[PBEsol+DMFT] NbTaPbBaO6 (I4/mmm): electronic specific heat coefficient = 11.44 mJ/(mol K²)
[PBEsol+DMFT] CrMo2W2N5 (P3m1), P3m1 ordered phase, 4% dissimilar pairs: electronic specific heat coefficient = 24.23 mJ/(mol K²)